Task: estimate the DFT (PBEsol) result for rhombohedral CoLa2MnO6.
Answer: polycrystalline transverse sound velocity 2.657 km/s and θD from elastic constants 397.6 K

Task: estimate the PET-MAD-S 1.6 (machine-learned potential) result for MgZn2HgSTe3 in Amm2, orthorhombic.
Answer: polycrystalline transverse sound velocity 1.789 km/s and θD from elastic constants 194.4 K

Q: What does SevenNet-0+D3(BJ) (machine-learned potential) give for Ag2Zn2In2Se3S3 in P1?
A: The polycrystalline transverse sound velocity is 1.555 km/s and the θD from elastic constants is 181.1 K.

Task: estimate the PET-OMat-S (machine-learned potential) result for CoPdHf3Si4 in Cm.
Answer: polycrystalline transverse sound velocity 2.619 km/s and θD from elastic constants 348.2 K

Task: estimate the DFT (PBEsol) result for Tl2Li3I5 in C2/m.
Answer: polycrystalline transverse sound velocity 1.148 km/s and θD from elastic constants 119.9 K

Q: What does DFT (PBEsol) give for Al5PAs4 in R3m?
A: The polycrystalline transverse sound velocity is 3.432 km/s and the θD from elastic constants is 403.7 K.

Q: What does DFT (PBEsol) give for Pt4Ni6LiAu in I4/mmm?
A: The polycrystalline transverse sound velocity is 2.526 km/s and the θD from elastic constants is 360.1 K.

Q: What does GFN1-xTB (tight binding) give for Cu2ZnBr2I2 in P1, triclinic?
A: The polycrystalline transverse sound velocity is 1.493 km/s and the θD from elastic constants is 159.5 K.

Q: What does DFT (PBEsol) give for ordered Sc0.875In0.125N in Cmmm, orthorhombic?
A: The polycrystalline transverse sound velocity is 5.514 km/s and the θD from elastic constants is 808.0 K.

Task: estimate the DFT (PBEsol) result for AgBSe2 in C2/c.
Answer: polycrystalline transverse sound velocity 1.921 km/s and θD from elastic constants 243.6 K

Q: What does MACE-MPA-0 (machine-learned potential) give for Sc3Ir3Rh3Al2Ga in Imm2, orthorhombic?
A: The polycrystalline transverse sound velocity is 2.787 km/s and the θD from elastic constants is 374.9 K.

Task: estimate the DFT (PBEsol) result for Y4BiTe3 in Cmmm, orthorhombic.
Answer: polycrystalline transverse sound velocity 2.066 km/s and θD from elastic constants 224.7 K

Task: estimate the DFT-LDA result for ZrZnSnAl in Pmmm, orthorhombic.
Answer: polycrystalline transverse sound velocity 2.670 km/s and θD from elastic constants 340.4 K

Task: estimate the SevenNet-0 (machine-learned potential) result for Cu3Al3Se4S2 in Cm.
Answer: polycrystalline transverse sound velocity 2.205 km/s and θD from elastic constants 266.7 K

Task: estimate the DFT (PBEsol) result for CdMgSeTe in I212121, orthorhombic.
Answer: polycrystalline transverse sound velocity 1.705 km/s and θD from elastic constants 183.3 K

Q: What does DFT (PBEsol) give for AlInSiS in Cc, monoclinic?
A: The polycrystalline transverse sound velocity is 2.782 km/s and the θD from elastic constants is 321.0 K.

Q: What does r2SCAN meta-GGA give for Ge6S2Te3Se in Cm, monoclinic (remark: doubtful: it relaxed to a cell whose proportions differ from the given one's by over 8%)?
A: The polycrystalline transverse sound velocity is 1.758 km/s and the θD from elastic constants is 198.0 K.

Q: What does PET-OMat-S (machine-learned potential) give for YCo2Ni2Sn in Cmmm, orthorhombic?
A: The polycrystalline transverse sound velocity is 2.763 km/s and the θD from elastic constants is 369.9 K.

Q: What does SOGGA11 give for ordered HgTe0.75S0.25 in P-43m, cubic?
A: The polycrystalline transverse sound velocity is 1.380 km/s and the θD from elastic constants is 138.7 K.

Task: estimate the DFT (PBEsol) result for PInO3 in Pnma, orthorhombic.
Answer: polycrystalline transverse sound velocity 3.133 km/s and θD from elastic constants 453.5 K

Q: What does rVV10 give for Sn3PbF4Br4 in Cm, monoclinic?
A: The polycrystalline transverse sound velocity is 1.298 km/s and the θD from elastic constants is 145.7 K.

Q: What does DFT (PBEsol) give for NaAuSrSe2 in P2/c, monoclinic?
A: The polycrystalline transverse sound velocity is 1.551 km/s and the θD from elastic constants is 173.0 K.

Q: What does PET-OMAD-S (machine-learned potential) give for Ni3PdSi8 in Pm-3m, cubic?
A: The polycrystalline transverse sound velocity is 2.538 km/s and the θD from elastic constants is 356.3 K.

Task: estimate the r2SCAN meta-GGA result for B2Al4As5P in P3m1, trigonal.
Answer: polycrystalline transverse sound velocity 3.771 km/s and θD from elastic constants 463.1 K

Q: What does MACE-MPA-0+D3(BJ) (machine-learned potential) give for CdHgZn2Se4 in I-4, tetragonal?
A: The polycrystalline transverse sound velocity is 1.653 km/s and the θD from elastic constants is 187.6 K.

Q: What does DFT (PBEsol) give for Hf2TiN in Immm, orthorhombic?
A: The polycrystalline transverse sound velocity is 2.790 km/s and the θD from elastic constants is 368.1 K.